Simulation summary

We ran PBEsol on orthorhombic Au4In3Sb (space group Cmmm, #65) and found that its unit cell volume (Z = 2) is 354.7 Å³ and its volume per atom is 22.17 Å³. We ran r2SCAN on monoclinic Ho3Fe2Ge4 (space group C2/m, #12) and found that its volume of the conventional unit cell (Z = 2) is 341.6 Å³. When trigonal CuBe3AlO5 (space group P3m1, #156) is calculated with r2SCAN, the cell volume is 79.90 Å³ and the number of formula units Z is 1. When monoclinic Fe2Ti3O9 (space group C2/c, #15) is calculated with r2SCAN, the conventional cell volume (Z = 4) is 577.4 Å³ and the volume per atom is 10.31 Å³. When tetragonal RbKNa2Se2 (space group P4mm, #99) is calculated with PBEsol, the cell volume V is 176.2 Å³ and the number of atoms in the cell is 6. When monoclinic BaAuO2 (space group C2/m, #12) is calculated with r2SCAN, the unit cell volume (16 atoms) is 288.9 Å³. When BaCuGaP2 (space group I-4m2) is calculated with PBE, the unit cell volume is 207.2 Å³ and the number of atoms in the cell is 10. We ran PBE+D3 on orthorhombic InAuO (space group Cmme, #67) (remark: doubtful: it relaxed to a cell whose proportions differ from the given one's by over 8%) and found that its unit cell volume is 256.3 Å³ and its number of formula units Z is 4. We ran PET-OMat-S (machine-learned potential) on monoclinic Pt6Ni2Al (space group C2/m, #12) and found that its cell volume (Z = 2) is 258.4 Å³. We ran MACE-MPA-0 (machine-learned potential) on trigonal ScCuS2 (space group P3m1, #156) and found that its unit cell volume is 73.51 Å³ and its number of atoms in the cell is 4. We ran r2SCAN on Y4AsP2Sb (space group P2/m) and found that its cell volume is 200.2 Å³, its number of formula units Z is 1 and its volume per atom is 25.02 Å³. When tetragonal HfTi3O8 (space group P-4m2, #115) is calculated with HSE06+D3, the cell volume V is 141.1 Å³ and the number of formula units Z is 1.